First-principles data

tetragonal Mg3Au2Al5 (space group I4/mmm) by r2SCAN → volume 19.0 Å³/atom
ZrN(100) deposited on Ba2Nb5O9(001) by r2SCAN+rVV10 → work of separation 1.43 J/m², shortest distance across 2.29 Å, contact potential -0.942 eV
tetragonal AgBiMo2O8 (space group I-4m2) by r2SCAN → volume 15.4 Å³/atom
orthorhombic Ba3AlSb3 (space group Cmce) by r2SCAN+rVV10 → hole mass (along c) 0.41 m_e, hole mass (along b) 1.0 m_e, hole mass (along a) 2.2 m_e
orthorhombic Gd5Y3O12 (011) (space group I212121), GdO3-terminated, with GdY, GdO3 and O beneath, from the bulk band edges by r2SCAN → surface ionization energy 4.82 eV
orthorhombic SrCaMgAsP (space group Cmc21) by r2SCAN + spin-orbit coupling → undoped Seebeck coefficient (a, 900 K) -645 μV/K, undoped Seebeck coefficient (b, 900 K) -386 μV/K, undoped Seebeck coefficient (c, 900 K) 263 μV/K
tetragonal Sr2SnZr3O9 (space group P4/mmm) by MACE-MPA-0 (machine-learned potential) (remark: without LO-TO splitting) → highest zone-center phonon 768 cm-1
ZnBeSe2 (space group I-42d) by AMSET without the carriers' screening of phonons (r2SCAN's bands fitted to HSE06's, with spin-orbit coupling) → share of polar phonons in the pure crystal's scattering of electrons at 900 K 96 %, ratio of the best axis's peak power factor with electrons at 900 K by AMSET to the worst axis's at that doping 1.5, peak power factor with electrons at 900 K by AMSET along the best axis 23.7 μW/(cm K²), conductivity with 10¹⁹ electrons per cm³ at 900 K by AMSET 36 S/cm, mobility with 10¹⁹ electrons per cm³ at 900 K by AMSET 22 cm²/(V s)